Within r2SCAN+rVV10, Sr2Au2Bi3 [C2/m] is found to have a free-carrier plasma frequency of 3.49 eV, a √⟨v_F²⟩ of 6.76 ×10⁵ m/s, a bulk resistivity × electron mean free path of 28.8 ×10⁻¹⁶ Ω m², an ωp,min of 2.41 eV, a Drude plasma energy (maximum over directions) of 4.39 eV and a resistivity–mean free path product along the best axis of 19.8 ×10⁻¹⁶ Ω m².
TlCuMnTe2Se [P2_1/m] was studied in r2SCAN+rVV10, where its free-carrier plasma frequency equals 2.64 eV, its √⟨v_F²⟩ equals 4.25 ×10⁵ m/s, its bulk resistivity × electron mean free path equals 32.3 ×10⁻¹⁶ Ω m², its ωp,min equals 2.02 eV, its Drude plasma energy (maximum over directions) equals 3.43 eV and its resistivity–mean free path product along the best axis equals 20.2 ×10⁻¹⁶ Ω m².
Ag14AlSn [Amm2] was studied in DFT-r2SCAN, where its free-carrier plasma frequency equals 6.23 eV, its √⟨v_F²⟩ equals 9.78 ×10⁵ m/s, its bulk resistivity × electron mean free path equals 13.5 ×10⁻¹⁶ Ω m², its ωp,min equals 5.73 eV, its Drude plasma energy (maximum over directions) equals 6.70 eV and its resistivity–mean free path product along the best axis equals 12.7 ×10⁻¹⁶ Ω m².
La2MnAuC [P4/mmm] was studied in DFT-r2SCAN, where its free-carrier plasma frequency equals 2.96 eV, its √⟨v_F²⟩ equals 3.40 ×10⁵ m/s, its bulk resistivity × electron mean free path equals 21.4 ×10⁻¹⁶ Ω m², its ωp,min equals 2.57 eV, its Drude plasma energy (maximum over directions) equals 3.14 eV and its resistivity–mean free path product along the best axis equals 19.7 ×10⁻¹⁶ Ω m².
Within r2SCAN+rVV10, La4GaTe2Se [P2/m] is found to have a free-carrier plasma frequency of 2.83 eV, a √⟨v_F²⟩ of 4.46 ×10⁵ m/s, a bulk resistivity × electron mean free path of 29.2 ×10⁻¹⁶ Ω m², an ωp,min of 2.69 eV, a Drude plasma energy (maximum over directions) of 2.98 eV and a resistivity–mean free path product along the best axis of 28.0 ×10⁻¹⁶ Ω m².
Sc5GaAl2 [I4/mcm] was studied in DFT-r2SCAN, where its free-carrier plasma frequency equals 2.05 eV, its √⟨v_F²⟩ equals 1.89 ×10⁵ m/s, its bulk resistivity × electron mean free path equals 24.5 ×10⁻¹⁶ Ω m², its ωp,min equals 1.51 eV, its Drude plasma energy (maximum over directions) equals 2.27 eV and its resistivity–mean free path product along the best axis equals 20.3 ×10⁻¹⁶ Ω m².
Ba2RhCu3Sb4 [P-4m2] was studied in DFT-r2SCAN, where its free-carrier plasma frequency equals 3.41 eV, its √⟨v_F²⟩ equals 5.33 ×10⁵ m/s, its bulk resistivity × electron mean free path equals 25.2 ×10⁻¹⁶ Ω m², its ωp,min equals 1.67 eV, its Drude plasma energy (maximum over directions) equals 4.01 eV and its resistivity–mean free path product along the best axis equals 18.7 ×10⁻¹⁶ Ω m².
Within DFT-r2SCAN, La2Pt4Zn3Ga [P-4m2] is found to have a free-carrier plasma frequency of 4.17 eV, a √⟨v_F²⟩ of 5.28 ×10⁵ m/s, a bulk resistivity × electron mean free path of 15.4 ×10⁻¹⁶ Ω m², an ωp,min of 3.39 eV, a Drude plasma energy (maximum over directions) of 4.51 eV and a resistivity–mean free path product along the best axis of 12.9 ×10⁻¹⁶ Ω m².
Cu4AlS4 [I-42m] was studied in DFT-r2SCAN, where its free-carrier plasma frequency equals 2.92 eV, its √⟨v_F²⟩ equals 3.75 ×10⁵ m/s, its bulk resistivity × electron mean free path equals 22.3 ×10⁻¹⁶ Ω m², its ωp,min equals 2.92 eV, its Drude plasma energy (maximum over directions) equals 2.93 eV and its resistivity–mean free path product along the best axis equals 22.2 ×10⁻¹⁶ Ω m².
Sc3RhZn3Ge2 [P-62m] was studied in DFT-r2SCAN, where its free-carrier plasma frequency equals 3.16 eV, its √⟨v_F²⟩ equals 3.65 ×10⁵ m/s, its bulk resistivity × electron mean free path equals 19.8 ×10⁻¹⁶ Ω m², its ωp,min equals 3.07 eV, its Drude plasma energy (maximum over directions) equals 3.33 eV and its resistivity–mean free path product along the best axis equals 18.4 ×10⁻¹⁶ Ω m².
Within DFT-r2SCAN, NbW2Mo [F-43m] is found to have a free-carrier plasma frequency of 7.00 eV, a √⟨v_F²⟩ of 8.05 ×10⁵ m/s and a bulk resistivity × electron mean free path of 8.92 ×10⁻¹⁶ Ω m².
Within DFT-r2SCAN, Mn5PdS8 [F-43m] is found to have a free-carrier plasma frequency of 2.09 eV, a √⟨v_F²⟩ of 2.93 ×10⁵ m/s, a bulk resistivity × electron mean free path of 36.7 ×10⁻¹⁶ Ω m² and a spin polarization of the current of 96 %.
La2Ag6Al3 [P-62m] was studied in DFT-r2SCAN, where its free-carrier plasma frequency equals 3.42 eV, its √⟨v_F²⟩ equals 4.85 ×10⁵ m/s, its bulk resistivity × electron mean free path equals 21.2 ×10⁻¹⁶ Ω m², its ωp,min equals 3.04 eV, its Drude plasma energy (maximum over directions) equals 4.07 eV and its resistivity–mean free path product along the best axis equals 15.2 ×10⁻¹⁶ Ω m².
Within DFT-r2SCAN, Ca2Pd3ZnSi4 [P-4m2] is found to have a free-carrier plasma frequency of 5.34 eV, a √⟨v_F²⟩ of 7.21 ×10⁵ m/s, a bulk resistivity × electron mean free path of 12.9 ×10⁻¹⁶ Ω m², an ωp,min of 4.13 eV, a Drude plasma energy (maximum over directions) of 5.86 eV and a resistivity–mean free path product along the best axis of 10.8 ×10⁻¹⁶ Ω m².
Within DFT-r2SCAN, Ti3NbCo [C2/m] is found to have a free-carrier plasma frequency of 3.19 eV, a √⟨v_F²⟩ of 2.49 ×10⁵ m/s, a bulk resistivity × electron mean free path of 13.1 ×10⁻¹⁶ Ω m², an ωp,min of 2.34 eV, a Drude plasma energy (maximum over directions) of 4.28 eV and a resistivity–mean free path product along the best axis of 7.73 ×10⁻¹⁶ Ω m².
Ca2GaGe2 [P4/mbm] was studied in DFT-r2SCAN, where its free-carrier plasma frequency equals 3.84 eV, its √⟨v_F²⟩ equals 5.62 ×10⁵ m/s, its bulk resistivity × electron mean free path equals 20.9 ×10⁻¹⁶ Ω m², its ωp,min equals 3.13 eV, its Drude plasma energy (maximum over directions) equals 4.14 eV and its resistivity–mean free path product along the best axis equals 20.1 ×10⁻¹⁶ Ω m².
Sc4AgZn3 [R-3m] was studied in DFT-r2SCAN, where its free-carrier plasma frequency equals 4.05 eV, its √⟨v_F²⟩ equals 4.03 ×10⁵ m/s, its bulk resistivity × electron mean free path equals 12.8 ×10⁻¹⁶ Ω m², its ωp,min equals 3.88 eV, its Drude plasma energy (maximum over directions) equals 4.14 eV and its resistivity–mean free path product along the best axis equals 12.4 ×10⁻¹⁶ Ω m².
Within DFT-r2SCAN, Sc3P2Te [P63/mmc] is found to have a free-carrier plasma frequency of 3.02 eV, a √⟨v_F²⟩ of 5.17 ×10⁵ m/s, a bulk resistivity × electron mean free path of 28.1 ×10⁻¹⁶ Ω m², an ωp,min of 0.48 eV, a Drude plasma energy (maximum over directions) of 3.68 eV and a resistivity–mean free path product along the best axis of 18.9 ×10⁻¹⁶ Ω m².
Within DFT-r2SCAN, YNiRuB2 [I-4m2] is found to have a free-carrier plasma frequency of 4.12 eV, a √⟨v_F²⟩ of 5.36 ×10⁵ m/s, a bulk resistivity × electron mean free path of 16.9 ×10⁻¹⁶ Ω m², an ωp,min of 3.66 eV, a Drude plasma energy (maximum over directions) of 4.91 eV and a resistivity–mean free path product along the best axis of 11.5 ×10⁻¹⁶ Ω m².
Within DFT-r2SCAN, LaVN2 [C2] is found to have a free-carrier plasma frequency of 1.67 eV, a √⟨v_F²⟩ of 2.59 ×10⁵ m/s, a bulk resistivity × electron mean free path of 50.1 ×10⁻¹⁶ Ω m², an ωp,min of 0.88 eV, a Drude plasma energy (maximum over directions) of 2.22 eV and a resistivity–mean free path product along the best axis of 29.5 ×10⁻¹⁶ Ω m².
Ti3TaC4 [Pm-3m] was studied in DFT-r2SCAN, where its free-carrier plasma frequency equals 5.21 eV, its √⟨v_F²⟩ equals 7.15 ×10⁵ m/s and its bulk resistivity × electron mean free path equals 13.2 ×10⁻¹⁶ Ω m².
Within DFT-r2SCAN, TiRhPtZn [F-43m] is found to have a free-carrier plasma frequency of 4.50 eV, a √⟨v_F²⟩ of 3.71 ×10⁵ m/s and a bulk resistivity × electron mean free path of 9.88 ×10⁻¹⁶ Ω m².
Ca2MnRh4P3 [P-4m2] was studied in DFT-r2SCAN, where its free-carrier plasma frequency equals 2.25 eV, its √⟨v_F²⟩ equals 3.01 ×10⁵ m/s, its bulk resistivity × electron mean free path equals 32.1 ×10⁻¹⁶ Ω m², its ωp,min equals 1.35 eV, its Drude plasma energy (maximum over directions) equals 2.58 eV and its resistivity–mean free path product along the best axis equals 24.5 ×10⁻¹⁶ Ω m².
Ta8CN7 [Fm-3m] was studied in DFT-r2SCAN, where its free-carrier plasma frequency equals 7.64 eV, its √⟨v_F²⟩ equals 7.92 ×10⁵ m/s and its bulk resistivity × electron mean free path equals 6.97 ×10⁻¹⁶ Ω m².